Calculations on the (10$\bar{1}$0) surface of calcium nickel arsenide Ca$_{6}$NiAs$_{2}$ in P$\bar{6}$2m (film 13.6 angstroms in thickness) with PBEsol+DMFT yield an electronic specific-heat coefficient γ of 7.290 mJ/(mol K²).
Calculations on the Sr-Pt-Cd compound SrPt$_{2}$Cd$_{4}$ in P4$_{2}$/mnm with DFT (r2SCAN) yield an energy above the ground-state hull of 0.0 meV per atom, an atomization energy per atom of 3.02 eV/atom, an electronic density of states at the Fermi level N(E$_{F}$) of 0.32 per eV per atom, a γ$_{bare}$ of 5.25 mJ/(mol K²), a volumetric mass density of 10.03 g/cc and a SOC-corrected formation energy of -0.505 eV/atom.
Calculations on the V-Cr-Ga compound V$_{2}$CrGa in Ama2 with DFT (r2SCAN) yield an energy above the ground-state hull of 31 meV per atom, an atomization energy per atom of 4.09 eV/atom, an electronic density of states at the Fermi level N(E$_{F}$) of 0.69 per eV per atom, a γ$_{bare}$ of 6.56 mJ/(mol K²) and a volumetric mass density of 6.67 g/cc.
With r2SCAN+U+rVV10, we obtain for CoAuF6 in P-1 a vibrational contribution to the entropy at 50 K of 22.4 J/(mol K), a vibrational contribution to the entropy at 100 K of 65.6 J/(mol K), a vibrational contribution to the entropy at 200 K of 144.8 J/(mol K), a vibrational contribution to the entropy at 298 K of 205.6 J/(mol K), a vibrational contribution to the entropy at 600 K of 330.4 J/(mol K) and a vibrational contribution to the entropy at 1000 K of 428.8 J/(mol K).